First-principles data

C0.59H0.32Si0.09 glass (density 2.151 g/cm³); r2SCAN+rVV10 (remark: a learned potential made the glass; this method failed its lab check; its conductivities tend to be low); AF thermal conductivity at 600 K: 1.40 W m⁻¹ K⁻¹
Ge23S39Sb38 glass; r2SCAN+rVV10 (remark: a learned potential made the glass; this method failed its lab check; its conductivities tend to be low); AF thermal conductivity at 100 K: 0.153 W m⁻¹ K⁻¹; AF thermal conductivity at 150 K: 0.164 W m⁻¹ K⁻¹; AF thermal conductivity at 200 K: 0.169 W m⁻¹ K⁻¹; AF thermal conductivity at 250 K: 0.171 W m⁻¹ K⁻¹; AF thermal conductivity at 400 K: 0.174 W m⁻¹ K⁻¹; AF thermal conductivity at 500 K: 0.175 W m⁻¹ K⁻¹
Zn0.64In0.18Sn0.18O1.27 glass; r2SCAN+rVV10 (remark: a learned potential made the glass; this method failed its lab check; its conductivities tend to be low); AF thermal conductivity at 600 K: 0.887 W m⁻¹ K⁻¹
Si0.65N0.25H0.1 glass (density 2.596 g/cm³); r2SCAN+rVV10 (remark: a learned potential made the glass; this method failed its lab check; its conductivities tend to be low); AF thermal conductivity at 100 K: 0.412 W m⁻¹ K⁻¹; AF thermal conductivity at 150 K: 0.581 W m⁻¹ K⁻¹; AF thermal conductivity at 200 K: 0.689 W m⁻¹ K⁻¹; AF thermal conductivity at 250 K: 0.759 W m⁻¹ K⁻¹; AF thermal conductivity at 400 K: 0.863 W m⁻¹ K⁻¹; AF thermal conductivity at 500 K: 0.893 W m⁻¹ K⁻¹
SiOxNy glass (N/(N+O) = 0.78); r2SCAN+rVV10 (remark: a learned potential made the glass; this method failed its lab check; its conductivities tend to be low); AF thermal conductivity at 600 K: 1.71 W m⁻¹ K⁻¹
amorphous W40Pb36Te24 oxide; r2SCAN+rVV10 (remark: a learned potential made the glass; this method failed its lab check; its conductivities tend to be low); AF thermal conductivity at 100 K: 0.250 W m⁻¹ K⁻¹; AF thermal conductivity at 150 K: 0.307 W m⁻¹ K⁻¹; AF thermal conductivity at 200 K: 0.347 W m⁻¹ K⁻¹; AF thermal conductivity at 250 K: 0.376 W m⁻¹ K⁻¹; AF thermal conductivity at 400 K: 0.427 W m⁻¹ K⁻¹; AF thermal conductivity at 500 K: 0.445 W m⁻¹ K⁻¹
amorphous Nb78La8Ta8Si6 oxide; r2SCAN+rVV10 (remark: a learned potential made the glass; this method failed its lab check; its conductivities tend to be low); AF thermal conductivity at 100 K: 0.374 W m⁻¹ K⁻¹; AF thermal conductivity at 150 K: 0.503 W m⁻¹ K⁻¹; AF thermal conductivity at 200 K: 0.593 W m⁻¹ K⁻¹; AF thermal conductivity at 250 K: 0.658 W m⁻¹ K⁻¹; AF thermal conductivity at 400 K: 0.769 W m⁻¹ K⁻¹; AF thermal conductivity at 500 K: 0.805 W m⁻¹ K⁻¹
Si0.64Na0.27P0.09O1.64 glass; r2SCAN+rVV10 (remark: a learned potential made the glass; this method failed its lab check; its conductivities tend to be low); AF thermal conductivity at 600 K: 0.910 W m⁻¹ K⁻¹
amorphous C58H42 at 1.526 g/cm³; r2SCAN+rVV10 (remark: a learned potential made the glass; this method failed its lab check; its conductivities tend to be low); AF thermal conductivity at 600 K: 1.07 W m⁻¹ K⁻¹
Si0.65Al0.21B0.14O1.825 glass; r2SCAN+rVV10 (remark: a learned potential made the glass; the cells have voids; this method failed its lab check; its conductivities tend to be low); AF thermal conductivity at 600 K: 1.06 W m⁻¹ K⁻¹
amorphous Sb37Ga17Te40Se6; r2SCAN+rVV10 (remark: a learned potential made the glass; this method failed its lab check; its conductivities tend to be low); AF thermal conductivity at 100 K: 0.134 W m⁻¹ K⁻¹; AF thermal conductivity at 150 K: 0.139 W m⁻¹ K⁻¹; AF thermal conductivity at 200 K: 0.141 W m⁻¹ K⁻¹; AF thermal conductivity at 250 K: 0.142 W m⁻¹ K⁻¹; AF thermal conductivity at 400 K: 0.143 W m⁻¹ K⁻¹; AF thermal conductivity at 500 K: 0.143 W m⁻¹ K⁻¹
Si0.68H0.2N0.12 glass (density 2.341 g/cm³); r2SCAN+rVV10 (remark: a learned potential made the glass; this method failed its lab check; its conductivities tend to be low); AF thermal conductivity at 100 K: 0.381 W m⁻¹ K⁻¹; AF thermal conductivity at 150 K: 0.502 W m⁻¹ K⁻¹; AF thermal conductivity at 200 K: 0.575 W m⁻¹ K⁻¹; AF thermal conductivity at 250 K: 0.620 W m⁻¹ K⁻¹; AF thermal conductivity at 400 K: 0.683 W m⁻¹ K⁻¹; AF thermal conductivity at 500 K: 0.701 W m⁻¹ K⁻¹